Simulation summary

CePtSi (P-6m2) | PBE | volume of the conventional unit cell: 61.89 Å³ | number of formula units Z: 1 | volume per atom: 20.63 Å³
Mo7B2 (Cmmm) | r2SCAN | volume of the conventional unit cell (Z = 2): 239.4 Å³